Calculated properties

At the DFT-PBEsol level, Cu2HgPbS3Se (space group Cm) shows a volume of the conventional unit cell of 359.6 Å³ and a number of atoms in the cell of 16.
At the DFT-PBE level, Ge5Sn7 (space group P3m1, No. 156) shows a volume of the conventional unit cell (12 atoms) of 375.4 Å³.
At the BLYP level, aluminium tantalate (AlTaO4) (space group Cmcm, No. 63) shows a volume of the unit cell of 304.9 Å³ and a number of atoms in the cell of 24.
At the PET-OMat-S (machine-learned potential) level, zincblende zinc sulphide shows a unit cell volume (Z = 4) of 161.6 Å³.
According to DFT-r2SCAN, intermetallic TiWCo6 (space group Fm-3m, No. 225) has a cell volume V of 357.5 Å³ and a number of atoms in the cell of 32.
According to DFT-r2SCAN, Rb2AgNbS4 (space group Fddd) has a unit cell volume (Z = 8) of 1930 Å³.
At the DFT-PBE level, anatase-type SnO2 (space group I41/amd) shows a unit cell volume (12 atoms) of 170.2 Å³.
At the r²SCAN+D3(BJ) level, SrLuAgSe3 (strontium lutetium silver selenide) (space group Cmcm, No. 63) shows a volume of the unit cell of 588.6 Å³, a number of atoms in the cell of 24 and a volume per atom of 24.52 Å³.